DFT results

KInMoWO₈ [P3m1] by PBEsol → polycrystalline shear modulus in the Voigt-Reuss-Hill approximation 15.91 GPa, Young's modulus E in the Hill approximation 40.83 GPa, highest Γ-point phonon frequency of the simulation cell 995.1 cm⁻¹, alloy formation enthalpy from the P3̄m1 parent compounds KInMo₂O₈ and KInW₂O₈ 0.105 meV/atom, Voigt-Reuss-Hill Poisson ratio ν_VRH 0.283, aggregate compressional wave velocity VP 3.477 km s⁻¹
RbCdSbBr₃Cl₃ [P1] by r²SCAN → polycrystalline shear modulus in the Voigt-Reuss-Hill approximation 4.71 GPa, Young's modulus E in the Hill approximation 12.61 GPa, alloy formation enthalpy from the P312 parent compounds RbCdSbCl₆ and RbCdSbBr₆ -1.022 meV/atom, Voigt-Reuss-Hill Poisson ratio ν_VRH 0.338, aggregate compressional wave velocity VP 2.344 km s⁻¹, polycrystalline transverse sound velocity 1.161 km s⁻¹
LuAlWO₆ [P312] by PET-OMAD-S+D3(BJ) (machine-learned potential) → polycrystalline shear modulus in the Voigt-Reuss-Hill approximation 54.25 GPa, Young's modulus E in the Hill approximation 142.8 GPa, C11 244.9 GPa, C12 125.0 GPa, C13 66.19 GPa, C33 186.6 GPa
TaNbCu3In3 [P4mm] by PET-OMAD-S (machine-learned potential) → polycrystalline shear modulus in the Voigt-Reuss-Hill approximation 53.62 GPa, Young's modulus E in the Hill approximation 140.3 GPa, C11 192.2 GPa, C12 85.82 GPa, C13 92.19 GPa, C33 175.1 GPa
Nb₃W₃Mo₂ [Cmm2] by MACE-MPA-0 (machine-learned potential) → polycrystalline shear modulus in the Voigt-Reuss-Hill approximation 86.23 GPa, Young's modulus E in the Hill approximation 234.4 GPa, Voigt-Reuss-Hill Poisson ratio ν_VRH 0.359, aggregate compressional wave velocity VP 5.551 km s⁻¹, polycrystalline transverse sound velocity 2.603 km s⁻¹, elastic Debye temperature θD 341.5 K
CuInSn [P4₂/mmc] by PET-MAD-S 1.6 (machine-learned potential) → polycrystalline shear modulus in the Voigt-Reuss-Hill approximation 21.56 GPa, Young's modulus E in the Hill approximation 58.01 GPa, C11 88.56 GPa, C12 53.58 GPa, C13 43.89 GPa, C33 101.6 GPa
europium diselenide [I4/mmm] by MACE-MPA-0 (machine-learned potential) → polycrystalline shear modulus in the Voigt-Reuss-Hill approximation 26.67 GPa, Young's modulus E in the Hill approximation 67.90 GPa, energy relative to the P4/nmm phase 9.14 meV/atom, Voigt-Reuss-Hill Poisson ratio ν_VRH 0.273, aggregate compressional wave velocity VP 3.563 km s⁻¹, polycrystalline transverse sound velocity 1.990 km s⁻¹
Zr6SnBi2 [P-62m] by PET-OMat-S (machine-learned potential) → polycrystalline shear modulus in the Voigt-Reuss-Hill approximation 35.24 GPa, Young's modulus E in the Hill approximation 94.51 GPa, C11 152.7 GPa, C12 82.33 GPa, C13 80.68 GPa, C33 111.7 GPa
TiVTaC₃ [Imm2] by SevenNet-l3i5 (machine-learned potential) → polycrystalline shear modulus in the Voigt-Reuss-Hill approximation 169.8 GPa, Young's modulus E in the Hill approximation 428.2 GPa, Voigt-Reuss-Hill Poisson ratio ν_VRH 0.261, aggregate compressional wave velocity VP 7.839 km s⁻¹, polycrystalline transverse sound velocity 4.456 km s⁻¹, elastic Debye temperature θD 679.5 K
Al₄BAs₅ [R3m] by GFN1-xTB (tight binding) → polycrystalline shear modulus in the Voigt-Reuss-Hill approximation 26.45 GPa, Young's modulus E in the Hill approximation 71.42 GPa, C11 116.4 GPa, C12 64.31 GPa, C13 51.13 GPa, C33 150.9 GPa
AgBiW2O8 [P-1] by PET-MAD-S 1.6+D3(BJ) (machine-learned potential) → polycrystalline shear modulus in the Voigt-Reuss-Hill approximation 36.11 GPa, Young's modulus E in the Hill approximation 94.32 GPa, Voigt-Reuss-Hill Poisson ratio ν_VRH 0.306, aggregate compressional wave velocity VP 3.909 km s⁻¹, polycrystalline transverse sound velocity 2.067 km s⁻¹, elastic Debye temperature θD 290.3 K